First-principles data

crystal, space group, functional, result
zirconium sulfocarbide MAX phase, -, linear response in PBEsol, EPC constant λ 0.14
tetragonal CuAuI2, I-42d, r²SCAN+rVV10, highest hole effective mass in any crystal direction 0.76 m₀; splitting between the top two valence bands at the VBM 0.02 eV; smallest splitting between the lowest and next conduction bands near the conduction band minimum 1.62 eV; smallest separation ΔE_min to the next band for near-edge hole states 0.00 eV